(1 1 0) cubic Bi2Nb3Te5 surface (I-43m) by r²SCAN+rVV10 (remark: may be polar) -> surface energy 0.98 J/m2
(1 1 0) tetragonal Fe4Pt3Ni surface (P4/mmm), 3.8 Å thick by LDA (remark: doubtful: it includes the strain energy of another functional's geometry) -> surface energy 2.97 J/m2
CaAs2O6 (P-31m), (0001) surface, ending in half a plane of Ca over 3 O by r²SCAN -> surface energy 1.20 J/m2
PbPtF6 (R-3m), (10-10) surface, ending in F over 2 F and PbPt by r²SCAN -> surface energy 0.25 J/m2
(1 1 1) L12 Fe3Ga surface, Fe3Ga-terminated, with Fe3Ga beneath by r²SCAN -> surface energy 1.99 J/m2
TaVO5 (Pnma), (100) surface by r²SCAN -> surface energy 0.54 J/m2
(3 2 1) cubic Na3SbSe4 surface by r²SCAN -> surface energy 0.35 J/m2
(1 3 0) orthorhombic V3GeC surface (Cmcm), Ge-terminated, with 3 V beneath by r²SCAN -> surface energy 1.77 J/m2